derived from HSE06, and from the study of self-trapping (r2SCAN, with the carrier's self-interaction removed), with any spin-orbit correction predicts that ilmenite-type MgTiO3 has a theoretical self-trapped electron level above the VBM (any SOC correction included in the gap) of 3.72 eV.
derived from HSE06, and from the study of self-trapping (r2SCAN, with the carrier's self-interaction removed), with any spin-orbit correction predicts that Ba3SrNb2O9 [#176] has a theoretical self-trapped electron level above the VBM (any SOC correction included in the gap) of 3.25 eV.